Computed values

orthorhombic Tl2Cu2SnS4 (thallium copper tin sulfide) [Ibam, #72]; AMSET without the carriers' screening of phonons (r²SCAN's bands fitted to HSE06's, with spin-orbit coupling); fraction of hole scattering due to polar phonons in the pure crystal at 600 K 99 %; thermoelectric power factor (PF) anisotropy ratio, best/worst axis, with hole doping optimized for the best axis (AMSET, T = 600 K) 4.2; p-type PF_max (AMSET, best axis, 600 K) 5.8 μW/(cm K²); p-type conductivity at p = 10¹⁹ cm⁻³ and 600 K (AMSET) 9 S/cm; μh (p = 10¹⁹ cm⁻³, 600 K, AMSET) 6 cm²/(V s)
monoclinic Y-Cu-Ag compound Y8CuAg2 [Cm, #8]; r2SCAN meta-GGA; magnetization M 0.08 Bohr magnetons per atom
trigonal Al1 In5 P5 Sb1 [P3m1, #156], uniaxially strained by +2% along [1-100], zero transverse strain; GFN1-xTB (tight binding); E_strained − E_unstrained 2.797 meV atom⁻¹; uniaxial tensile stress (negative in compression) 1.947 GPa
tetragonal ordered AgIn0.5Ga0.5Se2 [I-4, #82]; r²SCAN + spin-orbit coupling; SO split-off energy 0.21 eV; valence-band spin splitting 18 meV; valence-band spin-splitting coefficient α 0.33 eV Å; conduction-band spin splitting Δc 0.00 meV; k-linear conduction-band spin-splitting coefficient 0.10 eV Å
trigonal ordered Hf0.5Zr0.5SeTe [P-3m1, #164]; LDA+SOC; density of states within about 0.4 eV of the Fermi energy 0.298 states/eV per atom
Pt3AuPd2Cu6 [I4mm], +1.5% biaxial strain in the (100) plane; DFT (PBEsol); E_strained − E_unstrained 3.749 meV atom⁻¹; avg. in-plane stress (+ = tension) 2.891 GPa
RbNaGa2Br8 [R-3]; r²SCAN+rVV10; calculated bandgap energy 4.08 eV
tetragonal SiS2, +1.12% shear, axes [110] and [001]; HSE12; calculated minimum direct band gap 4.662 eV
triclinic Na6 O24 Sc1 Si6 Ta3 [P1, #1]; r²SCAN+rVV10; volume per atom 12.7 Å^3/atom
tetragonal Ag3 Si1 Te4 [I-42m, #121]; r²SCAN+rVV10; unscreened Drude plasma energy 2.52 eV; minimum unscreened ħω_p over polarizations 2.43 eV; first (lowest) plasmon energy 13.62 eV; total solar absorptance of an opaque surface 70 %; luminous transmittance of a 10 nm thick film 63 %; hyperbolic window width 0.00 eV
orthorhombic Sr-Mg-Au-Zn compound SrMgAuZn2 [Imm2, #44]; r2SCAN meta-GGA; volume per atom 22.0 Å^3/atom
tetragonal CaCrFeC2 (calcium chromium iron carbide) [I-4m2, #119]; r2SCAN meta-GGA; CIELAB lightness L* 67; a* 2; colour coordinate b* 3; CIELAB chroma 4